Calculated properties

We ran r²SCAN+U+rVV10 on rhombohedral I8LiV3 [R-3m] and found that its hull distance is 4 meV/atom, its total DOS at the Fermi energy is 0.49 per eV per atom, its γ_band is 13.8 mJ/(mol K²), its ρ_calc is 5.06 g cm⁻³ and its SOC-corrected formation energy is -0.790 eV per atom.

When monoclinic B2Ba2ClGdO6 [P21/m] is calculated with r2SCAN, the 50 K vibrational entropy is 34 J/(mol K), the 100 K vibrational entropy is 100 J/(mol K), the 200 K vibrational entropy is 208 J/(mol K), the 298 K vibrational entropy is 288 J/(mol K), the 600 K vibrational entropy is 457 J/(mol K) and the 1000 K vibrational entropy is 599 J/(mol K).

When a hexagonal Co3Ta(0001) slab [P63/mmc] (8.2 Å film) is calculated with PBEsol+DMFT, the Sommerfeld constant is 31.684 mJ/(mol K²).

We ran r2SCAN on monoclinic AgCa8Ga2 [C2/m] and found that its hull distance is 23 meV/atom, its cohesive energy of the solid is 2.57 eV per atom, its total DOS at the Fermi energy is 0.58 per eV per atom, its γ_band is 15.1 mJ/(mol K²) and its ρ_calc is 2.74 g cm⁻³.

When trigonal C4TaTi2V3 [P-3m1] (at 12 GPa) is calculated with PBEsol+DMFT, the Sommerfeld constant is 20.63 mJ/(mol K²).

When orthorhombic CoInO5Sr2 [Cmc21] is calculated with r²SCAN+U, the 50 K vibrational entropy is 16.2 J/(mol K), the 100 K vibrational entropy is 56.7 J/(mol K), the 200 K vibrational entropy is 142.2 J/(mol K), the 298 K vibrational entropy is 211.5 J/(mol K), the 600 K vibrational entropy is 353.7 J/(mol K) and the 1000 K vibrational entropy is 464.4 J/(mol K).

When tetragonal tantalum trialuminide (TaAl3) [I4/mmm] is calculated with r2SCAN, the hull distance is 89 meV/atom, the cohesive energy of the solid is 4.96 eV per atom, the total DOS at the Fermi energy is 0.35 per eV per atom, the γ_band is 3.28 mJ/(mol K²), the ρ_calc is 6.94 g cm⁻³ and the SOC-corrected formation energy is -0.276 eV per atom. Experiment gives TaAl3 (DO22, I4/mmm) a cohesive energy of 4.79 eV per atom (derived from heat of formation). Experiment gives TaAl3 (tetragonal, I4/mmm) a density of 6.74 g/cm³ (theoretical density).

We ran r2SCAN on Cu4AlS4 [I-42m] and found that its hull distance is 111 meV/atom, its cohesive energy of the solid is 3.91 eV per atom, its total DOS at the Fermi energy is 0.39 per eV per atom, its γ_band is 8.37 mJ/(mol K²) and its ρ_calc is 4.45 g cm⁻³.

We ran r2SCAN on monoclinic Be2O10P3Rb [C2/c] and found that its CV at 50 K is 43 J/(mol K), its CV at 100 K is 93 J/(mol K), its CV at 200 K is 176 J/(mol K), its CV at 298 K is 237 J/(mol K), its CV at 600 K is 333 J/(mol K) and its CV at 1000 K is 371 J/(mol K).

We ran r²SCAN+rVV10 on monoclinic As2Cs2Rb [C2/c] and found that its hull distance is 52 meV/atom, its cohesive energy of the solid is 2.22 eV per atom, its total DOS at the Fermi energy is 0.19 per eV per atom, its γ_band is 2.25 mJ/(mol K²) and its ρ_calc is 4.19 g cm⁻³.

We ran r2SCAN on orthorhombic Ho3Ru4Si12 [Cmce] and found that its hull distance is 4 meV/atom, its total DOS at the Fermi energy is 0.20 per eV per atom, its γ_band is 8.9 mJ/(mol K²) and its ρ_calc is 6.82 g cm⁻³.

We ran PBEsol+DMFT on tetragonal Cr2In [I4/mmm] and found that its Sommerfeld constant is 9.906 mJ/(mol K²).

When PtCo2Rh3Al6 [Cmmm] is calculated with PBEsol+DMFT, the Sommerfeld constant is 25.28 mJ/(mol K²).

We ran r²SCAN+rVV10 on tetragonal GeNbTe [P4/nmm] and found that its hull distance is 59 meV/atom, its cohesive energy of the solid is 4.88 eV per atom, its total DOS at the Fermi energy is 0.48 per eV per atom, its γ_band is 3.36 mJ/(mol K²), its ρ_calc is 7.41 g cm⁻³ and its SOC-corrected formation energy is -0.433 eV per atom.

We ran r2SCAN on monoclinic Ge2La2Y [C2/m] and found that its hull distance is 96 meV/atom, its cohesive energy of the solid is 4.79 eV per atom, its total DOS at the Fermi energy is 0.40 per eV per atom, its γ_band is 4.65 mJ/(mol K²) and its ρ_calc is 5.99 g cm⁻³.

We ran r2SCAN on Ta12O29 [C2/m] and found that its 50 K vibrational entropy is 57 J/(mol K), its 100 K vibrational entropy is 205 J/(mol K), its 200 K vibrational entropy is 541 J/(mol K), its 298 K vibrational entropy is 820 J/(mol K), its 600 K vibrational entropy is 1427 J/(mol K) and its 1000 K vibrational entropy is 1923 J/(mol K).